DFT results

## hexagonal lanthanum heptatantalate in P-6c2, hexagonal, free holes
r2SCAN with spin–orbit coupling results
remark: The holes are so heavy that they may hop rather than move in bands, which the calculation assumes
thermoelectric power at 600 K and a carrier density of 1e+18 cm⁻³: 814 uV/K
thermoelectric power at 600 K and a carrier density of 1e+19 cm⁻³: 616 uV/K
thermoelectric power at 600 K and a carrier density of 1e+20 cm⁻³: 418 uV/K
thermoelectric power at 600 K and a carrier density of 1e+21 cm⁻³: 228 uV/K

## orthorhombic ZnNiPt₂O₆ in Cmmm, orthorhombic, calculated at 600 K
r2SCAN+U results
phonon thermal conductivity (κph): 11 W/(m K)
monoisotopic lattice thermal conductivity: 11 W/(m K)
phonon thermal conductivity for a grain size of 100 nm: 6.7 W/(m K)
lattice contribution to the thermal diffusivity: 3.1 mm²/s
CV: 3.55 MJ/(m³ K)
Cv-weighted anharmonic phonon linewidth as % of frequency: 2.7

## orthorhombic Ba₄In₆O₁₃ in Iba2, orthorhombic
r²SCAN results
maximum phonon wavenumber: 731 cm^-1
highest zone-center longitudinal optical phonon frequency: 731 cm^-1
average phonon wavenumber: 265 cm^-1
Debye temperature θD from the average phonon frequency: 509 K
largest phonon band gap: 0 cm^-1
zero-point energy (ZPE): 49.4 meV/atom

## Ga2GeTe in I-42d
optPBE-vdW results
remark: without LO-TO splitting
ω_max(Γ): 272 cm^-1

## orthorhombic La(CN₂)F in Cmcm, orthorhombic, calculated at 300 K
r²SCAN results
κph ∥ a: 3.0 W/(m K)
LTC along the b-axis: 2.7 W/(m K)
κL along c: 3.2 W/(m K)

## Nb3SBr7 in P3m1, O on Br's site, site 3d at 0.83 0.17 0.73
HSE results
(0/+) defect level above the top of the valence band: 0.36 eV
(0/+) defect level below the bottom of the conduction band: 1.24 eV
(-/0) defect level above the top of the valence band: 1.25 eV
(-/0) defect level below the bottom of the conduction band: 0.35 eV

## orthorhombic KNpO₃ in Pnma, orthorhombic
r²SCAN results
μ_0M_s: 0.29 T

## (001) tetragonal CaZn₂Ge₂ surface in I4/mmm, tetragonal
r2SCAN+rVV10 results
E_vac − EF: 3.4 eV

## NaBaCuO2 in P2/c
r²SCAN results
ΔHf: -1.7 eV per atom

## monoclinic Sr₂FePtO₆ in P2₁/c, monoclinic
r2SCAN+U results
remark: may be too low, without LO-TO splitting
maximum phonon wavenumber: 737 cm^-1

## tetragonal Ca₂MgNi₂ in P4/mbm, tetragonal, neutral nickel monovacancy, supercell of 30 atoms
HSE results
density of states within about 0.4 eV of the Fermi energy: 0.459 states/eV per atom

## wurtzite-derived Mg₂PN₃, neutral nitrogen monovacancy, Wyckoff position 4a at (0, 0.39, 0.12), N-rich limit
r²SCAN results
unrelaxed defect formation energy: 4.73 eV
change in net magnetic moment: 1 μ_B